When unstrained Tm (hexagonal, P63/mmc) is measured, the ordered moment is 7 μB (for Tm, neutron diffraction).
Task: estimate the LDA result for hcp thulium (P6_3/mmc) (biaxially strained by +3% in the (0001) plane, cell otherwise fixed).
Answer: largest local spin magnetic moment μ_spin 1.171 μB, strain-induced change in total energy 11.06 meV per atom and mean biaxial stress (tension positive) 2.043 GPa

Task: estimate the rev-vdW-DF2 result for a sheet of CdCl2-type CoCl2 (R-3m) (4 layers).
Answer: largest local spin magnetic moment μ_spin 2.482 μB

Task: estimate the PBE result for titanium difluoride (Fm-3m).
Answer: largest local spin magnetic moment μ_spin 1.752 μB

When FeBO3 (R-3c) is measured, the ordered moment is 4.7 μB (for Fe, 77 K).
Q: What does PBEsol give for calcite-type iron borate (collinear AFM, moments changing sign from one (0001) plane to the next)?
A: The largest local spin magnetic moment μ_spin is 3.676 μB and the energy difference E − E(FM start) is -285.5 meV per Fe atom.